First-principles data

rev-vdW-DF2 gives cinnabar-type HgSe (P3221) a cell volume V (Z = 3) of 158.7 Å³. PBEsol predicts that hexagonal hafnium cobalt germanide HfCo$_6$Ge$_6$ (P6/mmm) has a unit cell volume of 165.1 Å³ and a number of atoms in the cell of 13. r2SCAN gives hexagonal indium scandium nitride InSc$_5$N$_6$ (P$\bar{6}$m2) a unit cell volume (Z = 1) of 164.5 Å³ and a volume per atom of 13.71 Å³. HSE06 gives rhombohedral yttrium oxide Y$_3$O$_2$ (R$\bar{3}$m) a cell volume (hexagonal axes) of 270.0 Å³ and a number of atoms in the cell of 15. r2SCAN predicts that NaCoPt2O6 (P63/mcm) has a conventional cell volume of 265.4 Å³ and a number of formula units Z of 2. r2SCAN gives tetragonal SiPdGe (P4/nmm) a unit-cell volume of 98.03 Å³, a number of atoms in the cell of 6 and a volume per atom of 16.34 Å³. TM predicts that tetragonal TiHf$_2$CN$_2$ (I4mm) has a volume of the conventional unit cell of 134.1 Å³ and a number of atoms in the cell of 12. PBEsol predicts that monoclinic cobalt vanadium selenide CoV$_2$Se$_4$ (C2/m) has a unit cell volume of 223.9 Å³ and a number of formula units Z of 2.